Ge4Ni6Sc in #187; DFT-r2SCAN; cell volume: 143.4 Å³; number of atoms in the cell: 11
Ca3BiTaO7 in I4mm; DFT-PBE; unit cell volume (24 atoms): 419.2 Å³
AgFe2Ni4Pt in #123; DFT-PBEsol; unit-cell volume: 96.62 Å³; number of formula units Z: 1; volume per atom: 12.08 Å³
Cd12W in #204; MACE-MPA-0 (machine-learned potential); cell volume (Z = 2): 577.5 Å³
cubic GeTe; DFT-PBEsol; cell volume: 205.6 Å³; number of formula units Z: 4
Ga2InSrZn in #44; DFT-HSE06; conventional cell volume: 226.5 Å³; number of atoms in the cell: 10
O4S3SeTe4 in #8; r²SCAN+D3(BJ); cell volume: 463.8 Å³; number of formula units Z: 2
Sb3Te8V in #166; r²SCAN+D3(BJ); conventional cell volume (hexagonal axes, 36 atoms): 1125 Å³